With r2SCAN+rVV10, we obtain for Rb2HgIn2I6 (space group P-1) a volume of 41.2 Å³ per atom.
With r2SCAN+U, we obtain for triclinic CrF$_6$Si (space group P$\bar{1}$, No. 2) a mean on site force constant (Cr) of 212 N/m, a mean on site force constant (Si) of 619 N/m and a mean on site force constant (F) of 188 N/m.
Calculations on tetragonal AsLaPt$_3$ (space group I4mm, No. 107) with r2SCAN yield a mean Bader basin volume (La) of 19.9 Å³, a mean Bader basin volume (Pt) of 20.3 Å³ and a mean Bader basin volume (As) of 15.4 Å³.
Calculations on a neutral Ba vacancy defect in hexagonal perovskite Ba$_5$Nb$_4$O$_{15}$ (Wyckoff 2d, x = 1/3, y = 2/3, z = 0.57, barium-rich growth) with r2SCAN yield a change of net moment of 0.0 μB.
With r2SCAN+D3(BJ), we obtain for triclinic HfO$_{12}$Sn$_3$Zn$_4$ (space group P$\bar{1}$, No. 2) a mean electron mass of 0.25 electron masses.
With PET-MAD-S 1.6 (machine-learned potential), we obtain for TiGe (space group P4/mmm) (remark: without LO-TO splitting) a top optical phonon of 284 cm⁻¹.
With r2SCAN+rVV10 shifted to the HSE06 gap, we obtain for IrTe6Cl3 (space group R-3c) a calculated onset above band gap of 0.33 eV, an onset of direct absorption at 10 per μm of 2.37 eV, a direct absorption at 589 nm of 3.4 per μm and an efficiency of an ideal solar cell 0.5 μm thick by direct absorption of 17.9 %.
With r2SCAN+rVV10, we obtain for hexagonal CsNi$_3$Te$_4$ (space group P6/mmm, No. 191) (non-spin-polarized) a density of 5.51 g/cm³, a cohesive energy of 3.51 eV/atom and a states at Fermi level of 0.276 per eV per atom.
Calculations on Ca2Fe2OS2F2 (space group I4/mmm) with PET-OMat-S (machine-learned potential) yield a bulk modulus of 72 GPa.
Calculations on tetragonal CsGa$_3$ (space group I$\bar{4}$m2, No. 119) with HSE06 with spin–orbit coupling yield a undoped Seebeck coefficient (300 K) of 144 μV/K, a undoped Seebeck coefficient (600 K) of 93 μV/K and a undoped Seebeck coefficient (900 K) of 53 μV/K.
With r2SCAN with spin–orbit coupling, we obtain for holes in tetradymite-type Sb2Te2Se (space group R-3m) (remark: The undoped crystal's own electrons and holes change the coefficient by 10 μV/K or more up to 10¹⁸ per cm³ at 300 K, up to 10¹⁹ at 600 K and up to 10²⁰ at 900 K, and the second set's often at heavier doping and lower temperature too. Those values hang on the gap, and on giving electrons and holes the same relaxation time. r2SCAN usually makes a gap too narrow. HSE06 gives these bands a gap of 0.03 eV) a Seebeck coefficient at 900 K (doping 1e+19 per cm³) of 139 μV/K, a Seebeck coefficient at 900 K (doping 1e+20 per cm³) of 246 μV/K and a Seebeck coefficient at 900 K (doping 1e+21 per cm³) of 111 μV/K.
With r2SCAN, we obtain for Sr2TaNb4O9 (space group P4/mmm) a wavelength (dip in reflectance) of 470 nm and a reflectance (dip in reflectance) of 23 %.
With HSE06 with spin–orbit coupling, we obtain for electrons as charge carriers in orthorhombic O$_3$Sn$_2$Sr (space group Pcca, No. 54) a Seebeck coefficient at 900 K (doping 1e+18 per cm³) of -696 μV/K, a Seebeck coefficient at 900 K (doping 1e+19 per cm³) of -497 μV/K, a Seebeck coefficient at 900 K (doping 1e+20 per cm³) of -300 μV/K and a Seebeck coefficient at 900 K (doping 1e+21 per cm³) of -112 μV/K.
Calculations on orthorhombic La$_4$Mn$_3$O$_{12}$ (space group Cmce, No. 64) with r2SCAN yield a volume of 12.0 Å³ per atom.
Calculations on monoclinic Al$_4$As$_2$InSb$_3$ (space group Cm, No. 8) (uniaxial [010] strain of +2%) with r2SCAN yield an energy relative to the unstrained cell of 2.941 meV/atom and a uniaxial stress, positive in tension of 1.691 GPa.
Calculations on a neutral Cd interstitial in CsCdZn3As3 (space group Pmm2) (32-atom cell, from the pure elements) with r2SCAN+SOC (remark: doubtful: it includes the strain energy of another functional's geometry) yield a defect formation energy of 2.53 eV.
Calculations on tetragonal BeCd$_4$Te$_5$ (space group I$\bar{4}$, No. 82) with PBEsol, with HSE06's band energies yield an acoustic phonons' share of the holes' resistance, to the nearest 5% of 5 %, a momentum relaxation time of holes of 31 fs, a hole mobility along c, where the crystal is tetragonal, trigonal or hexagonal of 91 cm²/(V s), a hole mobility from full matrix elements, along the best axis of 100 cm²/(V s), a size of the Seebeck coefficient with 10¹⁸ holes per cm³, by that model of 450 μV/K and a holes' density-of-states mass on HSE06's bands of 0.70 mₑ.
With r2SCAN+rVV10, we obtain for cubic AsMnMo (space group F$\bar{4}$3m, No. 216) a volume of 14.6 Å³ per atom.
With r2SCAN+rVV10, we obtain for Cs3Na2I3Cl2 (space group I4/mmm) a mean Bader basin volume (Cs) of 42.0 Å³, a mean Bader basin volume (Na) of 9.6 Å³, a mean Bader basin volume (I) of 62.1 Å³ and a mean Bader basin volume (Cl) of 39.4 Å³.
With r2SCAN+rVV10 with HSE06 band edges, we obtain for As vacancy in Al2SbAs (space group I-42d) a zero phonon line (electron capture at charge 0) of 1.05 eV, a relaxation energy (electron capture at charge 0) of 0.27 eV, a mean phonon energy (electron capture at charge 0) of 25 meV, a lower bound on the Huang Rhys factor (electron capture at charge 0) of 11.1, a classical barrier to nonradiative capture (electron capture at charge 0) of 0.55 eV and an emission peak if radiative (electron capture at charge 0) of 0.78 eV.
With r2SCAN, we obtain for monoclinic CsO$_8$TaV$_2$ (space group P2$_1$/m, No. 11) an energy above hull of 5 meV/atom, a cohesive energy of 6.13 eV/atom, a density of 4.39 g/cm³ and a formation energy with spin-orbit coupling of -2.739 eV/atom.
With PET-MAD-S 1.6 (machine-learned potential), we obtain for monoclinic Pb$_2$S$_4$SeSn$_4$Te (space group Cm, No. 8) (superlattice, 1/1 stacking) a volume of 29.5 Å³ per atom.
Calculations on Sc3AlN4 (space group Cmmm) (-1% biaxial strain in the (001) plane) with HSE06 yield a calculated band gap of 1.24 eV.
Calculations on amorphous Be0.9Ba0.1O0.86N0.1 on monolayer MoSe2 with r2SCAN (remark: a learned potential made the glass; this method failed its lab check) yield an insulator density of 3.067 g/cm³ and an insulator's optical permittivity of 2.891.